Y2FePt4Si3 (P-4m2) by r²SCAN => hull distance 12 meV per atom, atomisation energy per atom 6.03 eV per atom, total density of states (TDOS) at E_F 0.34 per eV per atom, unenhanced Sommerfeld coefficient γ 8.1 mJ/(mol K²), volumetric mass density 10.59 g/cm^3, formation energy with SOC -1.060 eV per atom
SrFe2Ga3 (Cmcm) by r²SCAN => hull distance 104 meV per atom, atomisation energy per atom 3.54 eV per atom, total density of states (TDOS) at E_F 0.49 per eV per atom, unenhanced Sommerfeld coefficient γ 6.90 mJ/(mol K²), volumetric mass density 6.22 g/cm^3
Mg2Ag8Ga (C2/m) by r²SCAN => hull distance 20 meV per atom, atomisation energy per atom 2.73 eV per atom, total density of states (TDOS) at E_F 0.27 per eV per atom, unenhanced Sommerfeld coefficient γ 6.9 mJ/(mol K²), volumetric mass density 8.55 g/cm^3
Sc3Ru4Si (P4/mmm) by r²SCAN => hull distance 52 meV per atom, atomisation energy per atom 5.84 eV per atom, total density of states (TDOS) at E_F 0.61 per eV per atom, unenhanced Sommerfeld coefficient γ 11.44 mJ/(mol K²), volumetric mass density 7.73 g/cm^3